Calculated properties

WC gives sodium telluride (Na₂Te) (P4/nmm, tetragonal) a volume of the unit cell (6 atoms) of 177.2 Å³.
PBE+D3(BJ) predicts that WSTe (R3m) has a volume of the unit cell (hexagonal axes, Z = 3) of 185.1 Å³.
DFT-HSE06 gives Ca₂ZnNSb (P2₁/m, monoclinic) a volume of the unit cell of 219.9 Å³, a number of atoms in the cell of 10 and a volume per atom of 21.99 Å³.
DFT-r2SCAN predicts that Ir₃GaAs₂ (Pnma, orthorhombic) has a volume of the unit cell of 377.5 Å³, a number of formula units Z of 4 and a volume per atom of 15.73 Å³.
DFT-PBEsol gives PdCoNi₆ (Pmm2, orthorhombic) a volume of the unit cell of 87.96 Å³ and a number of atoms in the cell of 8.
DFT-HSE06 predicts that La4Se3S3 (Pmc21) has a volume of the unit cell of 532.6 Å³ and a number of formula units Z of 2.
DFT-PBEsol gives Y₄MnRe₅Ni₂Si₈ (I4̄2m, tetragonal) a volume of the unit cell of 643.1 Å³ and a number of atoms in the cell of 40.
r2SCAN+rVV10 predicts that TaHSe (P3̄m1, trigonal) has a volume of the unit cell (6 atoms) of 87.78 Å³.
DFT-r2SCAN gives CaCu₄Al₆ (P6̄m2, hexagonal) a volume of the unit cell (Z = 1) of 170.7 Å³.
DFT-r2SCAN gives HfGaGe (Cmcm, orthorhombic) a volume of the unit cell (Z = 4) of 211.4 Å³.
PBE+D3(BJ) gives PbSnAs₂ (R3m, rhombohedral) a volume of the unit cell (hexagonal axes) of 404.1 Å³, a number of formula units Z of 3 and a volume per atom of 33.68 Å³.
DFT-PBEsol predicts that InAl₂PAs₂ (C2/m, monoclinic) has a volume of the unit cell (12 atoms) of 225.9 Å³ and a volume per atom of 18.82 Å³.